r²SCAN gives triclinic Mo3ZnS4 (P1, triclinic) a cell volume V (16 atoms) of 284.6 Å³ and a volume per atom of 17.79 Å³.
PET-OMat-S (machine-learned potential) gives tetragonal GaPtSi (P4/nmm, tetragonal) a cell volume V (Z = 2) of 103.6 Å³.
LDA predicts that monoclinic Hg2PCl2 (C2/m, monoclinic) has a cell volume V of 453.8 Å³, a number of atoms in the cell of 20 and a volume per atom of 22.69 Å³.
r²SCAN gives Ti2V3C4 (C2/m) a cell volume V of 184.7 Å³, a number of atoms in the cell of 18 and a volume per atom of 10.26 Å³.
r²SCAN predicts that K3Na3(NO2)Br5 (Cm) has a cell volume V (28 atoms) of 743.1 Å³.
LDA gives AgTaO3 (R-3c) a cell volume V (hexagonal axes) of 349.0 Å³ and a number of formula units Z of 6.
PBEsol gives triclinic Cd12S10TeSe (P1, triclinic) a cell volume V (Z = 1) of 619.2 Å³ and a volume per atom of 25.80 Å³.
r²SCAN predicts that hexagonal Sn2Rh3Ba (P6/mmm, hexagonal) has a cell volume V of 126.4 Å³ and a number of formula units Z of 1.
PBEsol predicts that tetragonal Pt2SeS (P4_2, tetragonal) has a cell volume V of 290.6 Å³ and a number of formula units Z of 4.
LDA predicts that cubic CsSnCl3 (Pm-3m) has a cell volume V of 158.9 Å³ and a number of atoms in the cell of 5.
rVV10 predicts that orthorhombic HfGeTi2S8 (Pmm2, orthorhombic) has a cell volume V of 262.2 Å³ and a number of atoms in the cell of 12.
PBE predicts that cubic ZnMn3 (Pm-3n, cubic) has a cell volume V (8 atoms) of 97.20 Å³.
PET-OMat-S (machine-learned potential) gives rhombohedral Ga2InBP4 (R3m, rhombohedral) a cell volume V (hexagonal axes, Z = 3) of 474.3 Å³ and a volume per atom of 19.76 Å³.
CHGNet 0.3.0 (machine-learned potential) predicts that Cd2ZnSe3 (P3m1) has a cell volume V of 166.7 Å³, a number of formula units Z of 1 and a volume per atom of 27.79 Å³.
PBEsol gives hafnon (hafnium(IV) silicate) a cell volume V (24 atoms) of 258.5 Å³.
r²SCAN gives orthorhombic trifluorosulfonium tetrafluoroborate (Pnma, orthorhombic) a cell volume V of 479.9 Å³ and a number of formula units Z of 4.
r2SCAN+rVV10 predicts that tetragonal AlInCdTe4 (I-4, tetragonal) has a cell volume V of 471.7 Å³, a number of formula units Z of 2 and a volume per atom of 33.69 Å³.
r²SCAN predicts that orthorhombic Ru2Ta (Cmmm, orthorhombic) has a cell volume V of 179.4 Å³, a number of formula units Z of 4 and a volume per atom of 14.95 Å³.
PBEsol predicts that trigonal V4W3Ta2 (P-3m1, trigonal) has a cell volume V of 133.5 Å³ and a number of atoms in the cell of 9.
r²SCAN gives CoGe2O6 (P42/mnm) a cell volume V (18 atoms) of 163.6 Å³ and a volume per atom of 9.090 Å³.
LDA gives WMoSe4 (R3m) a cell volume V (hexagonal axes, 18 atoms) of 352.5 Å³.
r2SCANh predicts that tetragonal Li3RbF4 (I-42m, tetragonal) has a cell volume V of 203.4 Å³ and a number of formula units Z of 2.
r²SCAN gives MgZn2-type Os2Pr a cell volume V (12 atoms) of 227.8 Å³.
r2SCAN+rVV10 predicts that tetragonal Cd4MgTe5 (I-4m2, tetragonal) has a cell volume V of 687.6 Å³ and a number of atoms in the cell of 20.
r2SCAN+rVV10 gives Ba4Ag4Si2Te9 (Pbam) a cell volume V (38 atoms) of 1206 Å³.
SevenNet-0 (machine-learned potential) predicts that Sn2PbSiO8 (P2) has a cell volume V of 139.4 Å³ and a number of formula units Z of 1.
r²SCAN predicts that orthorhombic Cu21SiGe2 (Immm, orthorhombic) has a cell volume V (Z = 2) of 563.8 Å³ and a volume per atom of 11.75 Å³.
LAK gives CsCl-type AgMg a cell volume V of 38.17 Å³, a number of atoms in the cell of 2 and a volume per atom of 19.09 Å³.
PBE gives rhombohedral CrTiC (R3m, rhombohedral) a cell volume V (hexagonal axes) of 102.7 Å³ and a number of formula units Z of 3.
r2SCAN+U predicts that orthorhombic nickel(II) aluminate (Imma, orthorhombic) has a cell volume V of 260.4 Å³ and a number of atoms in the cell of 28.
HSE06 predicts that cubic TaAlPb2O6 (Fm-3m, cubic) has a cell volume V of 481.5 Å³ and a number of atoms in the cell of 40.
B3LYP gives pyrite-type manganese diselenide (Pa-3, cubic) a cell volume V of 283.0 Å³ and a number of formula units Z of 4.